SrSc2TiO6 (#164); PET-OMat-S (machine-learned potential); elastic constant C44: 47.18 GPa; Poisson's ratio (Hill): 0.363; longitudinal wave velocity of the polycrystalline aggregate: 6.847 km s⁻¹; transverse elastic wave velocity in the polycrystal: 3.171 km s⁻¹; Debye temperature from elastic constants: 448.9 K